Simulation summary

According to DFT (LDA), GaAlInBP4 in Pm has an energy of mixing ΔE_mix (reference states: GaAl₂BP₄ and GaIn₂BP₄, both in space group Pm) of -8.044 meV per atom.